Calculated properties

PuP2O6F2 (C2/m)
functional: r2SCAN+rVV10
valence band edge splitting ΔEv between spin channels: 0.90 eV
onset of opposite-spin states above the bottom of the conduction band: 0.97 eV

Hf3CuAl3Si2 (P-62m)
functional: r2SCAN meta-GGA
electronic DOS at the Fermi energy: 0.20 per eV per atom

monoclinic VO2 (vanadium dioxide) (C2, monoclinic)
functional: HSE06 hybrid DFT
computed minimum vertical gap between the valence and conduction bands: 2.23 eV
ρ_calc: 4.03 g/cm³
formation energy ΔEcp relative to the most competing phases: -35 meV atom⁻¹
measured: VO2 (P21/c): density = 4.65 g/cm³ (specific gravity)

molybdenite (molybdenum(IV) sulfide) (P63/mmc, hexagonal), interstitial hydrogen neighboring a missing sulfur atom (H_{i}–v_{S})
functional: HSE06 hybrid DFT
donor level (1+/0) above Ev: 0.13 eV
donor level (1+/0) below Ec: 1.31 eV
acceptor level (0/1-) above Ev: 0.68 eV
acceptor level (0/1-) below Ec: 0.76 eV

trigonal AgRuTeO6 (P-31c, trigonal), 600 K
functional: r2SCAN meta-GGA
lattice contribution to the thermal conductivity: 2.8 W/m·K
isotopically pure lattice thermal conductivity: 2.9 W/m·K
lattice thermal conductivity at a crystallite size of 100 nm: 2.5 W/m·K
phonon thermal diffusivity: 0.96 mm²/s
CV per unit volume: 2.95 MJ/(m³ K)
heat-capacity-weighted mean anharmonic linewidth relative to frequency (%): 3.4

triclinic PbCu(CO3)2 (P-1, triclinic)
functional: r2SCAN meta-GGA
convex hull distance ΔE_hull: 13 meV atom⁻¹
E_coh per atom: 5.21 eV per atom
ρ_calc: 5.45 g/cm³
E_form (SOC): -1.276 eV per atom

orthorhombic Cs2Ag2ZrS4 (C222, orthorhombic)
functional: r2SCAN+rVV10
computed Eg: 2.48 eV

monoclinic PtAu3 (C2/m, monoclinic), biaxially strained by +2.4% in the (001) plane
functional: SevenNet-l3i5 (machine-learned potential)
lowest optical phonon frequency at Γ (imaginary shown as negative): 40.35 1/cm

Mg11Pd4In9 (Cmmm)
functional: r2SCAN meta-GGA
average volume per atom: 20.4 Å³/atom

trigonal Mn6C2N (P-31m, trigonal)
functional: r2SCAN meta-GGA
log-log slope of magnetic moment versus volume: 0.96
hydrostatic bulk modulus: 185 GPa

LaNi6Sn6 (Immm)
functional: r2SCAN meta-GGA
mean Bader atomic volume of lanthanum: 20.2 Å3
mean Bader atomic volume of nickel: 13.8 Å3
mean Bader atomic volume of tin: 19.9 Å3

La3P2Se (C2/m)
functional: DFT-LDA
electronic density of states near the Fermi level (within about 0.4 eV): 0.296 states/eV per atom

tetragonal CuIn3Sb2Te2 (P-4m2, tetragonal)
functional: r2SCAN+SOC
remark: The undoped crystal's own electrons and holes change the coefficient by 10 μV/K or more up to 10¹⁹ per cm³ at 300 K, up to 10¹⁹ at 600 K and up to 10²⁰ at 900 K, and the second set's often at heavier doping and lower temperature too. Those values, of which some even have their sign reversed, hang on the gap, and on giving electrons and holes the same relaxation time. r2SCAN usually makes a gap too narrow
intrinsic thermopower at 300 K: -66 μV/K
intrinsic thermopower at 600 K: -81 μV/K
intrinsic thermopower at 900 K: -109 μV/K

monoclinic C13H6O4S5 (Cm, monoclinic)
functional: r2SCAN+rVV10
convex hull distance ΔE_hull: 331 meV atom⁻¹
E_coh per atom: 5.12 eV per atom
ρ_calc: 1.77 g/cm³

Rb4Ac3ScS8 (R-3m)
functional: r2SCAN+rVV10
mean Bader atomic volume of rubidium: 28.7 Å3
mean Bader atomic volume of scandium: 11.3 Å3
mean Bader atomic volume of actinium: 25.0 Å3
mean Bader atomic volume of sulfur: 35.7 Å3

α-aluminium oxide (R-3c, rhombohedral), interstitial copper (Cu_{i})
functional: DD-RSH-CAM
remark: further charges may be stable
zero-phonon line (ZPL) for electron capture at q = +2: 5.07 eV
Franck–Condon relaxation energy on electron trapping by the +2 charge state: 1.62 eV
mean phonon energy of the q → q − 1 electron-capture transition with q = +2: 91 meV
lower bound on the HR factor for electron capture at charge +2: 17.9
classical barrier for nonradiative electron capture in the +2 charge state: 1.84 eV
emission peak energy for radiative electron capture in charge state +2: 3.45 eV